CdHgZn5Te7 in R3m was studied in MACE-MPA-0+D3(BJ) (machine-learned potential), where its heat of formation equals -0.32 eV per atom.
Within r²SCAN+rVV10, (NH4)3Zr2(SO4)F9·2H2O in C2/m is found to have a heat of formation of -1.82 eV per atom.
LaMoN3 in R3c was studied in r²SCAN, where its heat of formation equals -1.10 eV per atom.
ordered BaMg₂.₅Zn₂.₅ in Pmmm, #47 was studied in r²SCAN, where its heat of formation equals -0.15 eV per atom.
Within r²SCAN, Th4Cm3O14 in C2/m is found to have a heat of formation of -3.67 eV per atom.
AgCuO₄Sb in P2/c, #13 was studied in r²SCAN+rVV10, where its heat of formation equals -1.05 eV per atom.
Within AM05, Au₃Hf₂Zn in P4mm, #99 (remark: doubtful: it includes the strain energy of another functional's geometry) is found to have a heat of formation of -0.41 eV per atom.
Within r²SCAN, NiSn₂Ti₈ in Cm, #8 is found to have a heat of formation of -0.26 eV per atom.
Within r²SCAN+rVV10, Hg₂SiTe₄ in I4̄, #82 is found to have a heat of formation of -0.15 eV per atom.
Within r²SCAN, Pt₅SiTi in P4/mmm, #123 is found to have a heat of formation of -0.90 eV per atom.
K2PaS3 in C2/m was studied in r²SCAN+rVV10, where its heat of formation equals -1.80 eV per atom.
Within r²SCAN, Fe4Co8GaGe3 in R-3m is found to have a heat of formation of -0.23 eV per atom.